compound  space group  functional  electrons per atom (filled shells, O 2p)  band centre from the Fermi level (filled shells, O 2p) [eV]
SrLa2Co3O9  P-1  r2SCAN+U  5.0  -2.83